Computed values

When Zr(HPO4)F2 in C2/m is calculated with diffusion Monte Carlo on cohesion (with LDA's fixed nodes, against r2SCAN+rVV10), the correction by diffusion Monte Carlo to the cohesive energy is -0.11 eV per atom.
We ran diffusion Monte Carlo on cohesion (with LDA's fixed nodes, against r2SCAN) on CaAlO(BO3) in Ccc2 and found that its correction by diffusion Monte Carlo to the cohesive energy is -0.08 eV per atom.
When LiCaSb in Pnma is calculated with diffusion Monte Carlo on cohesion (with LDA's fixed nodes, against r2SCAN+rVV10), the correction by diffusion Monte Carlo to the cohesive energy is -0.23 eV per atom.
When Be2Si2AsP3 in C2 is calculated with diffusion Monte Carlo on cohesion (with LDA's fixed nodes, against r2SCAN+rVV10), the correction by diffusion Monte Carlo to the cohesive energy is -0.24 eV per atom.